{"compound": "K3LaBr6", "space_group": "C2/m, monoclinic", "method": "MACE-MPA-0+D3(BJ) (machine-learned potential)", "volume [Å³/atom]": 39}
{"compound": "Rb4HClBr2", "space_group": "P2/m", "method": "optB88-vdW", "volume [Å³/atom]": 36}
{"compound": "Ag3LaGa2O6", "space_group": "C2/m, monoclinic", "system": "uniaxially strained by +1% along [100]", "method": "DFT (r2SCAN)", "volume [Å³/atom]": 14}
{"compound": "Ca3Au2AgAl3", "space_group": "P-62m, hexagonal", "method": "PET-OMAD-S (machine-learned potential)", "volume [Å³/atom]": 21}